Simulation summary

- Ta5Co (Cmmm): DFT-r2SCAN lowest optical phonon at the zone centre (negative if imaginary) 110.8 cm⁻¹
- rhombohedral BCl2O3RbZn2 (R32, #155): DFT-r2SCAN shear modulus 14.1 GPa, Young's modulus 37.3 GPa, Poisson ratio 0.32, density 2.94 g/cm³, hydrostatic bulk modulus 27.6 GPa, universal anisotropy index 3.8
- alpha-BeO, electrons in the conduction band: PBEsol on HSE06 bands conductivity mass at 300 K (a) 0.62 m_e, conductivity mass at 300 K (c) 0.54 m_e
- rhombohedral Mg2O6SbSc (R3, #146): BEEF-vdW (remark: without LO-TO splitting) top optical phonon 677 cm⁻¹